We ran r²SCAN and r²SCAN+rVV10 on Zn2GeTe4 (I-42m, tetragonal) and found that its electronic permittivity is 9.55, its ionic permittivity is 2.16, its refractive index is 3.09, its birefringence is 0.072, its reflectance below the gap is 0.261 and its electronic polarisability is 37.4 Å³ per formula unit.
When orthorhombic calcium hafnate (Pnma, orthorhombic) is calculated with r²SCAN, the electronic permittivity is 4.09, the lowest optical vibration at Γ is 86 cm⁻¹, the highest vibration at Γ, with the longitudinal shift is 794 cm⁻¹, the mean frequency of the polar vibrations is 157 cm⁻¹ and the least principal static permittivity is 24.5.
When EuPS3 (P21/c) is calculated with HSE06, the electronic permittivity is 4.95, the refractive index is 2.22, the birefringence is 0.031, the reflectance below the gap is 0.144 and the electronic polarisability is 15.8 Å³ per formula unit.
We ran HSE06 on Pt3ZnO6 (Cmmm, orthorhombic) and found that its electronic permittivity is 7.86, its lowest optical vibration at Γ is 97 cm⁻¹ and its highest vibration at Γ, with the longitudinal shift is 777 cm⁻¹.
When Bi2InNbO7 (Imma) is calculated with HSE06, the electronic permittivity is 5.85, the refractive index is 2.42, the birefringence is 0.072, the reflectance below the gap is 0.172 and the electronic polarisability is 22.3 Å³ per formula unit.
We ran r²SCAN+U and HSE06 on VSc2MnO6 (P1, triclinic) and found that its electronic permittivity is 4.90, its ionic permittivity is 15.9, its refractive index is 2.21, its birefringence is 0.151, its reflectance below the gap is 0.143 and its electronic polarisability is 15.0 Å³ per formula unit.
We ran r²SCAN on K4Zr5O12 (P-3m1) (remark: has imaginary modes) and found that its electronic permittivity is 3.83, its refractive index is 1.96, its birefringence is 0.032, its reflectance below the gap is 0.105, its electronic polarisability is 35.7 Å³ per formula unit and its highest polar longitudinal frequency is 848 cm-1.
We ran r²SCAN and HSE06 on Cu3Nb2O8 (P-1) and found that its electronic permittivity is 4.05, its ionic permittivity is 6.86, its refractive index is 2.01, its birefringence is 0.247, its reflectance below the gap is 0.113 and its electronic polarisability is 20.6 Å³ per formula unit.